Simulation summary

r2SCAN meta-GGA run on TaNiRh2 (P4/mmm) finished: quadrupole coupling size (Ni) = 5.05 MHz, highest NQR line (Ni) = 2.53 MHz, field gradient Vzz (Rh) = -5.33 ×10²¹ V/m², field gradient's asymmetry (Rh) = 0.99
r2SCAN+U run on CaCoP2O7 (P-1) finished: quadrupole coupling size (Co) = 89.9 MHz, highest NQR line (Co) = 18.7 MHz